DFT results

Task: estimate the r2SCAN+rVV10 result for K3AcNp2Te6 (space group C2/m).
Answer: site moments (Np) 3.87 μB